DFT results

We ran r2SCAN meta-GGA on a-Si–Se (23 at.% Si and 77 at.% Se) (remark: a learned potential made the glass) and found that its static dielectric constant is 6.434. When a-Sn–Se (14 at.% Sn and 86 at.% Se) is calculated with r2SCAN meta-GGA (remark: a learned potential made the glass), the static dielectric constant is 10.508. When amorphous aluminum niobium titanium oxide (Nb/(Al+Nb+Ti) = 0.07, Ti/(Al+Nb+Ti) = 0.05) is calculated with r2SCAN meta-GGA (remark: a learned potential made the glass), the static dielectric constant is 9.686. We ran r2SCAN meta-GGA on a-Si0.507B0.493:H (25 at.% H, 2.259 g/cm3) (remark: a learned potential made the glass) and found that its static dielectric constant is 15.081. When a-SnInGaAlOx (Sn:In:Ga:Al = 44:21:18:17) is calculated with r2SCAN meta-GGA (remark: a learned potential made the glass), the static dielectric constant is 12.826. We ran r2SCAN meta-GGA on a-HfSiAlOx (Hf:Si:Al = 45:32:23) (remark: a learned potential made the glass) and found that its static dielectric constant is 10.483. When a-In–Se (13 at.% In and 87 at.% Se) is calculated with r2SCAN meta-GGA, the static dielectric constant is 12.423. When a-AlZrHfOx (Al:Zr:Hf = 44:34:22) is calculated with r2SCAN meta-GGA (remark: a learned potential made the glass), the static dielectric constant is 16.104. When amorphous Si59Al41 oxynitride with 47% N is calculated with r2SCAN meta-GGA (remark: a learned potential made the glass), the static dielectric constant is 8.020. When a-TaTiAlOx (Ta:Ti:Al = 51:31:18) is calculated with r2SCAN meta-GGA (remark: a learned potential made the glass), the static dielectric constant is 19.419. When amorphous Al62Si38 oxynitride with 22% N is calculated with r2SCAN meta-GGA (remark: a learned potential made the glass), the static dielectric constant is 7.60. We ran r2SCAN meta-GGA on amorphous hafnium tantalum oxide (Ta/(Hf+Ta) = 0.12) (remark: a learned potential made the glass) and found that its static dielectric constant is 20.105. We ran r2SCAN meta-GGA on a-SiZrLaPOx (Si:Zr:La:P = 53:21:14:12) (remark: a learned potential made the glass) and found that its static dielectric constant is 8.701. We ran r2SCAN meta-GGA on a-ZnSiWSnOx (Zn:Si:W:Sn = 44:30:20:6) (remark: a learned potential made the glass) and found that its static dielectric constant is 9.25. When a-Ge–As–S (29 at.% Ge, 34 at.% As and 37 at.% S) is calculated with r2SCAN meta-GGA (remark: a learned potential made the glass), the static dielectric constant is 10.692. We ran r2SCAN meta-GGA on a-Ge–Si–Se (43 at.% Ge, 17 at.% Si and 40 at.% Se) (remark: a learned potential made the glass) and found that its static dielectric constant is 15.971. We ran r2SCAN meta-GGA on a-Hf-Lu-Si-O-N (cation ratio Hf:Lu:Si = 85:9:6, N/(N+O) = 0.5) (remark: a learned potential made the glass) and found that its static dielectric constant is 24.0. When a-CaAlSiOx (Ca:Al:Si = 36:33:31) is calculated with r2SCAN meta-GGA (remark: a learned potential made the glass), the static dielectric constant is 8.469. We ran r2SCAN meta-GGA on a-Si–As–Te (22 at.% Si, 8 at.% As and 70 at.% Te) (remark: a learned potential made the glass) and found that its static dielectric constant is 18.706. When a-Zr-Y-Hf-O-N (cation ratio Zr:Y:Hf = 49:31:20, N/(N+O) = 0.11) is calculated with r2SCAN meta-GGA (remark: a learned potential made the glass), the static dielectric constant is 23.155. We ran r2SCAN meta-GGA on a-TaAlTiOx (Ta:Al:Ti = 53:38:9) (remark: a learned potential made the glass) and found that its static dielectric constant is 14.8.